## cristobalite-type boron orthophosphate
DD-r2SCANH results
theoretical VBM–CBM gap: 12.11 eV

## CdNa<sub>2</sub>SiO<sub>4</sub> (space group Pmn2<sub>1</sub>)
r²SCAN results
total magnetic moment per atom: 0.00 μB/atom

## sodium perruthenate (NaRuO<sub>4</sub>) (space group I4<sub>1</sub>/a)
r2SCAN+rVV10 results
formation energy: -1.19 eV atom⁻¹

## ruthenium boride (Ru<sub>3</sub>B) (space group P-6m2)
r²SCAN results
cell volume per atom: 11.8 Å³ per atom

## CaBe2Ge2-type Pt<sub>2</sub>LaGe<sub>2</sub>(112) surface
r²SCAN results
workfunction: 3.91 eV

## VTi<sub>2</sub>C<sub>2</sub>N (space group I4mm)
DFT-LDA results
near-Fermi-level density of states (DOS, window half-width ≈ 0.2 eV): 0.420 states/eV per atom

## NaInO2 (space group R-3m), -0.5% uniaxial strain along [0001]
PET-OMat-S (machine-learned potential) results
cell volume per atom: 12.9 Å³ per atom

## K2Cu9S6 (space group Pmm2)
r²SCAN results
formation energy: -0.44 eV atom⁻¹

## lithium zinc iodide (LiZnI<sub>7</sub>) (space group P1)
r²SCAN results
cell volume per atom: 41.2 Å³ per atom

## RuPdAs<sub>2</sub>S<sub>2</sub> (space group P2<sub>1</sub>)
r2SCAN+rVV10 results
cell volume per atom: 16.6 Å³ per atom

## 2H-SnS2 (space group P-3m1), at 1.5 GPa
PET-OMat-S+D3(BJ) (machine-learned potential) results
lowest optical phonon frequency at Γ (imaginary shown as negative): 206.4 cm-1

## zinc-blende GaAs (space group F-43m), (110) surface, 6.0 Å film
PBE+D3(BJ) results
surface ionization potential (IP): 4.93 eV
lab value: surface ionisation energy 5.5 eV (zinc blende, single crystal, (110) face, cleaved in UHV)

## potassium palladium hydride (KPdH<sub>4</sub>) (space group Cmmm)
r2SCAN+rVV10 results
cell volume per atom: 11.4 Å³ per atom

## ytterbium magnesium sulfide (YbMgS<sub>2</sub>) (space group R-3m)
r²SCAN results
shear modulus: 48 GPa
elastic modulus: 117 GPa

## body-centered cubic columbium, at 1.5 GPa
PET-OMAD-S (machine-learned potential) results
isotropic aggregate V<sub>P</sub>: 4.537 km s⁻¹
speed of sound (shear waves, polycrystal): 1.604 km s⁻¹
θ<sub>D</sub> from elastic constants: 209.6 K
lab value: Nb (Im-3m) at ambient pressure: longitudinal speed of sound 5068 m/s (293 K), transverse speed of sound 2.11 km/s (ultrasonic), Debye temperature 276 K (calorimetric, low-temperature limit)

## zinc-blende indium monophosphide, -2.25% strain along the [001] axis, no transverse cell relaxation
GFN1-xTB (tight binding) results
strain energy per atom: 3.892 meV per atom
tension-positive uniaxial stress: -2.102 GPa

## BaPt<sub>2</sub> intermetallic (space group P6/mmm)
GGA-PBE results
shear modulus: 32.1 GPa
elastic modulus: 85 GPa

## Pb<sub>2</sub>TlSbTe<sub>4</sub> (space group Cmmm)
r2SCAN+rVV10 results
wavenumber of the softest optical phonon: 27 cm-1
ω<sub>max</sub>(Γ) with LO–TO splitting: 137 cm-1

## erbium zinc fluoride (ErZnF<sub>5</sub>) (space group P2<sub>1</sub>/m)
r²SCAN results
density: 6.07 g/cm3
decomposition energy ΔE<sub>d</sub> (compound minus competing phases): 65 meV per atom

## marcasite-type OsP2 (space group Pnnm)
WC results
conduction-band effective mass: 0.75 m₀

## yttrium monochloride (YCl) (space group R-3m), sheet, 3-layer
rev-vdW-DF2 results
cleaving energy: 0.23 J/m2

## InAl<sub>3</sub>Sb<sub>3</sub>N (space group R3m)
DFT-LDA results
cell volume per atom: 23.8 Å³ per atom

## rutile-type osmium(IV) oxide, +1% equibiaxial strain in (001)
GGA-PBEsol results
near-Fermi-level density of states (DOS, window half-width ≈ 0.2 eV): 0.510 states/eV per atom
unscreened plasma energy averaged over polarisation directions: 3.405 eV
free-carrier plasma energy in the ab plane: 3.413 eV
unscreened plasma frequency along c: 3.389 eV
bulk resistivity × MFP, directional mean: 14.68 10⁻¹⁶ Ω m²
ab-plane ρ × λ: 14.70 10⁻¹⁶ Ω m²

## ordered HfBr<sub>1.5</sub>Cl<sub>1.5</sub> (space group Pmmn)
r2SCAN+rVV10 results
cell volume per atom: 28.1 Å³ per atom

## Zr<sub>2</sub>Nb<sub>2</sub>MoAl intermetallic (space group Ama2)
GGA-PBEsol results
total magnetic moment per atom: 0.00 μB/atom

## silver tetrafluoroaurate (AgAuF<sub>4</sub>) (space group I4/mcm)
r²SCAN results
density: 7.17 g/cm3
decomposition energy ΔE<sub>d</sub> (compound minus competing phases): -87 meV per atom
cohesion energy: 2.93 eV atom⁻¹

## yttrium cobalt silicide (YCoSi<sub>2</sub>) (space group Cmcm)
r2SCAN, for the best-conducting or the mean polarisation results
lowest plasmon excitation energy (polarization-averaged or polarized along the best-conducting direction): 17.26 eV

## AgBSe<sub>2</sub> (space group I-42d)
r2SCAN+rVV10 results
density: 6.09 g/cm3
decomposition energy ΔE<sub>d</sub> (compound minus competing phases): 45 meV per atom
cohesion energy: 3.85 eV atom⁻¹

## LiBSiO<sub>4</sub> (space group I-4)
PET-OMat-S (machine-learned potential) results
lowest optical phonon frequency at Γ (imaginary shown as negative): 254.8 cm-1
average lattice thermal conductivity at 300 K: 21.35 W m-1 K-1
lattice contribution to the thermal conductivity normal to the c axis at 300 K: 21.76 W m-1 K-1
c-axis component of the lattice thermal conductivity tensor at 300 K: 20.53 W m-1 K-1
directionally averaged lattice thermal conductivity at 300 K without isotope scattering: 21.75 W m-1 K-1

## lanthanum actinium gold antimonide (La<sub>2</sub>AcAu<sub>3</sub>Sb<sub>4</sub>) (space group I-42d)
r2SCAN+rVV10 results
total magnetic moment per atom: 0.00 μB/atom

## Ga<sub>2</sub>PSCl (space group P3m1)
r2SCAN+D4 results
theoretical VBM–CBM gap: 1.41 eV

## GaAlN2 (space group R3m)
GGA-PBEsol results
harmonic mean of the directional hole effective masses: 0.503 m₀
arithmetic mean of the Voigt and Reuss shear moduli: 111.5 GPa
isotropic Young's modulus in the Voigt–Reuss–Hill (VRH) scheme: 281.0 GPa
single-crystal elastic constant C11: 381.4 GPa
single-crystal elastic constant C12: 119.1 GPa